Compound	Symmetry	Theory	Frequency of the highest polar LO mode [1/cm]
CdSbS2Br	C2/m	r²SCAN	336
BaV3O8	P-1	r2SCAN+U and HSE06	966
CdC2O4	P21/c	r²SCAN	1741
SrAu2S2	I41/amd	r2SCAN and r2SCAN+rVV10	372
TaCoGe	F-43m	r²SCAN	346
NiP2Se6	C2	r2SCAN and r2SCAN+rVV10	514
Rb2NaMoF6	Fm-3m	r2SCAN+U and HSE06	537
AgSc(SeO4)2	C2/m	r²SCAN	964
Ba3YPtRuO9	C2/m	r2SCAN and HSE06	768
Nd2CoPtO6	P21/c	r2SCAN+U and HSE06	658
Sr4NF5	Immm	r²SCAN	473
SnGeO4	Cmmm	r²SCAN	821